Simulation summary

- orthorhombic Al3GaSb2Bi2 in Fmm2, uniaxially strained by -1% along [010]: HSE06 largest Al–ligand distance in the first coordination shell 2.732 angstrom, average Poisson strain 0.238 %
- orthorhombic Al6P5As in C222, uniaxially strained by +2.4% along [010]: r2SCAN largest Al–ligand distance in the first coordination shell 2.441 angstrom, average Poisson strain -0.757 %